Calculated properties

Q: What does HSE06 give for rhombohedral LaHIBr [R3m, No. 160]?
A: The calculated monolayer band gap is 4.51 eV.

Task: estimate the r2SCAN+rVV10 result for FeSe2 [Cmce].
Answer: calculated monolayer band gap 0.00 eV